Computed values

crystal, space group, theory, result
Pd2Bi, #139, DFT (r2SCAN), unit cell volume (6 atoms) 111.5 Å³; volume per atom 18.59 Å³
GaNbCS, R3m, PET-OMat-S (machine-learned potential), volume of the conventional unit cell (hexagonal axes) 169.7 Å³; number of atoms in the cell 12; volume per atom 14.14 Å³
HfO2, Pca21, revTPSS, cell volume V (12 atoms) 132.6 Å³
Mg2Al2S2Se3, #164, r2SCAN+D3(BJ), cell volume V 196.3 Å³; number of formula units Z 1
HfTaCSn, #156, SevenNet-l3i5 (machine-learned potential), cell volume V 156.3 Å³; number of atoms in the cell 8
WPtRh, #107, hybrid DFT (HSE06), unit-cell volume (6 atoms) 88.10 Å³
InGaO3, C2/m, SevenNet-l3i5 (machine-learned potential), cell volume V (20 atoms) 240.3 Å³
La2YTi, #47, rev-vdW-DF2, volume of the conventional unit cell (Z = 1) 116.4 Å³
VNb2CN2, #139, hybrid DFT (HSE06), volume of the unit cell 123.0 Å³; number of atoms in the cell 12
BiGaO3, #8, MACE-MPA-0 (machine-learned potential), volume of the unit cell 137.5 Å³; number of atoms in the cell 10; volume per atom 13.75 Å³
Fe5Co4Mn, #123, DFT (LDA), unit cell volume (10 atoms) 104.8 Å³; volume per atom 10.48 Å³
Pt, -, GFN1-xTB (tight binding), volume of the conventional unit cell 69.13 Å³; number of atoms in the cell 4